DFT results

Calculations on PaNbO5 (space group Pnma) with revTPSS yield a volume of the unit cell of 400.1 Å³ and a number of formula units Z of 4.
With LDA, we obtain for cubic TiTaCo$_{6}$ (space group Fm-3m, No. 225) a volume of the unit cell of 352.5 Å³ and a number of atoms in the cell of 32.